L10 IrV (P4/mmm) | HSEsol | unit-cell volume 26.34 Å³ | number of formula units Z 1